DFT results

yttrium nickel nitride Y2NiN2 (I4/mmm); PBEsol (remark: doubtful); isotropically averaged Drude plasma energy: 1.974 eV; unscreened plasma energy in the basal plane: 1.560 eV; free-carrier plasma energy in the c direction: 2.614 eV; ⟨ρλ⟩ (orientational average): 45.73 10⁻¹⁶ Ω m²; ρλ figure of merit for c-axis transport: 26.83 10⁻¹⁶ Ω m²
intermetallic In3Zn (Pm-3m); r²SCAN; isotropically averaged Drude plasma energy: 10.59 eV; ⟨ρλ⟩ (orientational average): 7.378 10⁻¹⁶ Ω m²
MgInAl (Imma); r²SCAN; isotropically averaged Drude plasma energy: 7.658 eV; ⟨ρλ⟩ (orientational average): 10.06 10⁻¹⁶ Ω m²